Calculated properties

TiCoPt in Cmcm, compare: mixture by LDA → DFT-LDA atomic volume 12.92 Å3/atom, LDA-calculated formation enthalpy ΔH_f at 0 K -0.704 eV atom⁻¹, largest atomic magnetic moment in the local density approximation 0.00 μ_B
B1 InN, holes by r2SCAN + SOC (remark: The undoped crystal's own electrons and holes change the coefficient by 10 μV/K or more up to 10¹⁹ per cm³ at 600 K and up to 10²⁰ at 900 K, and the second set's often at heavier doping and lower temperature too. Those values, of which some even have their sign reversed, hang on the gap, and on giving electrons and holes the same relaxation time. r2SCAN usually makes a gap too narrow. HSE06 gives these bands a gap of 0.96 eV) → maximum S²σ/τ at 300 K 160 ×10¹⁰ W/(m K² s), maximum S²σ/τ at 600 K 260 ×10¹⁰ W/(m K² s), maximum S²σ/τ at 900 K 330 ×10¹⁰ W/(m K² s)
tetragonal Ag2Au5Zn2In in P4/mbm, No. 127 by r²SCAN → N(E_F) including spin-orbit coupling 0.29 per eV per atom
orthorhombic SrHfPtAu2 in Pnma, No. 62 by r²SCAN → ΔH_f -0.77 eV atom⁻¹
amorphous HfO2, interstitial H by HSE (remark: this method failed its lab check; a learned potential made the glass) → standard deviation of the (+1/-1) charge transition level above the VBM across sites 0.23 eV
HgSnSeTe in P3m1 by PET-OMat-S (machine-learned potential) → modulus of rigidity (Hill average) 5.47 GPa, Young's modulus (Voigt–Reuss–Hill average) 15.33 GPa, elastic tensor component C11 43.93 GPa, elastic tensor component C12 39.44 GPa, elastic tensor component C13 14.45 GPa, elastic tensor component C33 28.57 GPa
monoclinic Sr5Ge2N6 in C2/c, No. 15, point defect O_N, 8f site at (0.06, 0.46, 0.37), in equilibrium with the host's decomposition products by r2SCAN with HSE06 band edges → formation energy at the VBM for charge state +1 -0.65 eV, formation energy at the VBM for charge state 0 1.85 eV, formation energy at the VBM for charge state -1 4.75 eV
hexagonal YPtAs in P6_3/mmc, No. 194 by r²SCAN → sum of the elastic compliance constants s11 and s12 at 0 K 3.25 1/TPa, s13(0 K) -1.52 1/TPa, s33(0 K) 8.48 1/TPa
monoclinic Pb5CdSe6(010) surface in C2/m, No. 12, film thickness 6.4 Å by HSE → surface electron affinity (EA) 4.28 eV
Ag3O in P-31m by r²SCAN → bulk resistivity at room temperature 56.0 μΩ-cm
monoclinic ZnSi2PN5 in P2_1, No. 4 by r²SCAN → rigidity modulus 107 GPa, Young's modulus 261 GPa
monoclinic La3Pd2Sb4 in C2/m, No. 12 by r2SCAN+rVV10 → CIELAB lightness L* 74, CIELAB a* 0.00, b* value 3, C* value in CIELAB color space 3
tetragonal Ni15In4Si in P4/mmm, No. 123 by r²SCAN → Ni 3d projected DOS at the Fermi level (states/eV per Ni atom) 0.83, In 5s projected DOS at the Fermi level (states/eV per In atom) 0.11, In 5p projected DOS at the Fermi level (states/eV per In atom) 0.15, Si 3p projected DOS at the Fermi level (states/eV per Si atom) 0.17
Ti3Mo2Zn in Cmmm by r²SCAN → abs. cross section per particle volume (small sphere in water, 400–700 nm) 11 μm²/μm³, abs. cross section per particle volume (small sphere in water, 700–1350 nm) 4.5 μm²/μm³
tetragonal MnInAlS4 in I-4, No. 82, temperature: 600 K by r²SCAN → lattice thermal conductivity 3.5 W/(m K), k_L (no isotope scattering) 3.5 W/(m K), κ_lat (grain size 100 nm) 2.1 W/(m K), phonon thermal diffusivity D_ph 2.0 mm²/s, C_V/V 1.73 MJ/(m³ K), heat-capacity-weighted anharmonic linewidth (% of frequency) 2.3
monoclinic Ba24Sr11CuO36 in Pm, No. 6 by r2SCAN0 → ΔH_f -2.73 eV atom⁻¹